Simulation summary

NaTlBe₂F₆ (C2/c, monoclinic); r2SCAN shifted to the HSE06 gap; RI (long-wavelength limit): 1.53; ε_inf: 2.34; optical constant n at 589 nm: 1.54; optical birefringence (λ → ∞): 0.013; birefringence Δn at 589 nm: 0.014; Abbe number: 49